* SrAu2Si2 in No. 139, on the lattice of LaAu2Si2: DFT-HSE06 lowest ω_opt(Γ) (< 0 if imaginary) 51.18 cm-1
* Si5CGe4 in No. 119, at 12 GPa: DFT-PBEsol lowest ω_opt(Γ) (< 0 if imaginary) 42.50 cm-1
* GaAl3N2P2 in No. 156, +3% biaxial strain in the (0001) plane: DFT-r2SCAN lowest ω_opt(Γ) (< 0 if imaginary) 89.13 cm-1
* Ba2N2Te in C2/m: DFT-r2SCAN lowest ω_opt(Γ) (< 0 if imaginary) 70.45 cm-1
* Ga3AlP2Sb2 in No. 35, +3% uniaxial strain along [001]: DFT-r2SCAN lowest ω_opt(Γ) (< 0 if imaginary) 72.08 cm-1
* FrCsAgGaCl6 in No. 216: DFT-r2SCAN lowest ω_opt(Γ) (< 0 if imaginary) 48.98 cm-1, direction-averaged optical dielectric constant 3.549, static refractive index n(0) averaged over directions 1.884, optical anisotropy Δn (n_e − n_o) 0.000
* CdZn3Ge2O8 in No. 166: DFT-r2SCAN lowest ω_opt(Γ) (< 0 if imaginary) 78.59 cm-1
* VNi2Si2 in No. 139: PET-OMat-S (machine-learned potential) lowest ω_opt(Γ) (< 0 if imaginary) 160.1 cm-1
* InSbS4 in P2/m: rVV10 lowest ω_opt(Γ) (< 0 if imaginary) 64.17 cm-1
* YAu2Tl in No. 225: PET-OMat-S (machine-learned potential) lowest ω_opt(Γ) (< 0 if imaginary) 56.92 cm-1
* ScBiSe in No. 139: PET-OMat-S (machine-learned potential) lowest ω_opt(Γ) (< 0 if imaginary) -30.43 cm-1
* Ta2CrFe in No. 225: PET-OMat-S (machine-learned potential) lowest ω_opt(Γ) (< 0 if imaginary) 162.5 cm-1
* Hf2RuZn in Fm-3m: DFT-HSE06 lowest ω_opt(Γ) (< 0 if imaginary) 97.56 cm-1
* purple plague (AuAl2) in Fm-3m, -0.5% biaxial strain in the (111) plane: EAM (force field) lowest ω_opt(Γ) (< 0 if imaginary) 158.1 cm-1
* GaAl3N4 in No. 215, -0.75% biaxial strain in the (001) plane: DFT-r2SCAN lowest ω_opt(Γ) (< 0 if imaginary) 244.6 cm-1, mean phonon thermal conductivity κ_ph at a temperature of 300 K 133.9 W m-1 K-1, κ_ph(300 K) perpendicular to the c axis 132.0 W m-1 K-1, c-axis lattice thermal conductivity at 300 K 137.7 W m-1 K-1, mean κ_lat of the monoisotopic crystal at T = 300 K 141.0 W m-1 K-1
* Ga4AlN5 in I-4m2: GFN1-xTB (tight binding) lowest ω_opt(Γ) (< 0 if imaginary) 86.09 cm-1